First-principles data

Ag2GeIn2S6 (#9), neutral Vac_{S} defect, Wyckoff 4a, (x, y, z) = (0.2, 0.01, 0.8), S-rich chemical potentials / DFT-r2SCAN / unrelaxed defect formation energy 2.61 eV / change in total magnetization 0.0 μ_B
Nb6WMo5 (Immm) / DFT-r2SCAN / mean Bader atomic volume of niobium 14.9 Å3 / mean Bader atomic volume of tungsten 19.9 Å3 / mean Bader atomic volume of molybdenum 18.2 Å3
Ba6Ag5Bi (Immm) / DFT-r2SCAN / Bader partial charge averaged over Ba sites 1.17 e / Bader partial charge averaged over Ag sites -1.09 e / Bader partial charge averaged over Bi sites -1.58 e
SeSn3Ti5 (#193) / DFT-r2SCAN / shortest Ti–Se bond length 2.56 Å / shortest Ti–Sn bond length 2.78 Å / closest Ti–Ti contact distance 2.86 Å
Bi2CuZr6(10-10) surface (#189), top layer Zr, then Bi / DFT-r2SCAN / shift of the outer Zr atoms toward the vacuum, relative to the slab midplane -0.38 Å
Ba2CdAs2 (Cmc21), holes / HSE06+SOC / (S²σ/τ)_max at T = 300 K subject to abs(S) ≥ 100 μV/K 3.8 ×10¹⁰ W/(m K² s)
HfK2O6Te (#225), +2.4% [001] uniaxial strain, lateral dimensions fixed / r²SCAN+D3(BJ) / calculated VBM–CBM gap 3.03 eV
Cu15Ni2Sr2 (#166) / DFT-r2SCAN / Ni 3d orbital occupancy per atom 9.0 / mean energy of the filled nickel 3d states measured from the Fermi level -1.27 eV / Cu 3d orbital occupancy per atom 9.8 / mean energy of the filled copper 3d states measured from the Fermi level -3.05 eV